Calculated properties

| crystal | symmetry | case | theory | result |
|---|---|---|---|---|
| fcc metallic silver | - | +0.8% uniaxial deformation along [111] | WC | ρ0λ within the basal plane 8.557 10⁻¹⁶ Ω m²; ρ × λ parallel to the c axis 8.610 10⁻¹⁶ Ω m²; strain energy per atom 0.507 meV per atom; axial stress under uniaxial loading (tensile positive) 1.290 GPa |
| Y3ZnCu2 | P4/mmm | - | PBEsol | ρ0λ within the basal plane 13.19 10⁻¹⁶ Ω m²; ρ × λ parallel to the c axis 15.87 10⁻¹⁶ Ω m²; Poisson's ratio from the Hill-averaged bulk and shear moduli 0.283; longitudinal acoustic velocity (polycrystalline average) 4.506 km/s; transverse wave speed cT in a polycrystalline solid 2.479 km/s; elastic-constant Debye temperature TD 300.0 K |